Calculated properties

Calculations on BaCu2P4 [#139] with BEEF-vdW yield a lowest optical-branch frequency at the BZ center (negative for an imaginary mode) of 67.87 cm^-1.

Calculations on Sn3InO [#221] (ε_biax = +2% in the (001) plane) with SevenNet-l3i5 (machine-learned potential) yield a lowest optical-branch frequency at the BZ center (negative for an imaginary mode) of -284.3 cm^-1.